DFT results

r2SCAN+rVV10 run on C3H3AgN2 [No. 61] finished: energy above hull = 303 meV/atom, cohesive energy = 4.64 eV/atom, density = 3.00 g/cm³